{"formula": "a-Zr45Ti20Mo6Si29", "xc": "r2SCAN", "remark": "a learned potential made the glass; this method failed its lab check", "total thermal conductivity (T = 100 K) [W/mK]": 1.64, "total thermal conductivity (T = 150 K) [W/mK]": 2.32, "total thermal conductivity (T = 200 K) [W/mK]": 2.97, "total thermal conductivity (T = 250 K) [W/mK]": 3.60, "total thermal conductivity (T = 400 K) [W/mK]": 5.51, "total thermal conductivity (T = 500 K) [W/mK]": 6.80}
{"formula": "a-W68Y20Al12", "xc": "r2SCAN", "remark": "a learned potential made the glass; the alloy has partly unmixed; this method failed its lab check", "total thermal conductivity (T = 600 K) [W/mK]": 8.83}